According to r2SCAN meta-GGA, CaNbO7Si2 (space group C2) has a max. phonon frequency of 1087 cm^-1, a highest longitudinal-optic mode frequency at the Brillouin zone centre of 1087 cm^-1, a mean vibrational frequency of 461 cm^-1, an equivalent Debye temperature for the first phonon frequency moment of 883 K, a largest frequency gap in the phonon band structure of 116 cm^-1 and a vibrational energy at 0 K of 85.6 meV per atom. According to r2SCAN+rVV10, α-BiBr has a max. phonon frequency of 161 cm^-1, a highest longitudinal-optic mode frequency at the Brillouin zone centre of 157 cm^-1, a mean vibrational frequency of 85 cm^-1, an equivalent Debye temperature for the first phonon frequency moment of 163 K, a largest frequency gap in the phonon band structure of 0 cm^-1 and a vibrational energy at 0 K of 15.8 meV per atom. According to r2SCAN meta-GGA, CuPt7 (space group Fm-3m) has a max. phonon frequency of 206 cm^-1, a mean vibrational frequency of 124 cm^-1, an equivalent Debye temperature for the first phonon frequency moment of 238 K, a largest frequency gap in the phonon band structure of 0 cm^-1, a vibrational energy at 0 K of 23.1 meV per atom and a specific heat at constant volume at 298 K of 0.135 kJ/(kg K). At the r2SCAN meta-GGA level, Sm(HCO2)3 (space group R3m) shows a max. phonon frequency of 3053 cm^-1, a mean vibrational frequency of 833 cm^-1, an equivalent Debye temperature for the first phonon frequency moment of 1598 K, a largest frequency gap in the phonon band structure of 1349 cm^-1, a vibrational energy at 0 K of 155.0 meV per atom and a specific heat at constant volume at 298 K of 0.612 kJ/(kg K). At the r2SCAN meta-GGA level, K2TiO3 (space group Cmcm) shows a max. phonon frequency of 858 cm^-1, a highest longitudinal-optic mode frequency at the Brillouin zone centre of 858 cm^-1, a mean vibrational frequency of 300 cm^-1, an equivalent Debye temperature for the first phonon frequency moment of 576 K, a largest frequency gap in the phonon band structure of 69 cm^-1 and a vibrational energy at 0 K of 55.8 meV per atom. According to r2SCAN+rVV10, C12H16CoN2O8 (space group Imm2) has a max. phonon frequency of 3415 cm^-1 and a highest longitudinal-optic mode frequency at the Brillouin zone centre of 3407 cm^-1. At the r2SCAN meta-GGA level, La6Sb4O12Se3 (space group Fd-3m) shows a max. phonon frequency of 654 cm^-1, a mean vibrational frequency of 255 cm^-1, an equivalent Debye temperature for the first phonon frequency moment of 489 K, a largest frequency gap in the phonon band structure of 38 cm^-1, a vibrational energy at 0 K of 47.4 meV per atom and a specific heat at constant volume at 298 K of 0.305 kJ/(kg K). At the r2SCAN meta-GGA level, N4Zr3 (space group Fd-3m) shows a max. phonon frequency of 785 cm^-1, a mean vibrational frequency of 360 cm^-1, an equivalent Debye temperature for the first phonon frequency moment of 690 K, a largest frequency gap in the phonon band structure of 74 cm^-1, a vibrational energy at 0 K of 66.9 meV per atom and a specific heat at constant volume at 298 K of 0.404 kJ/(kg K).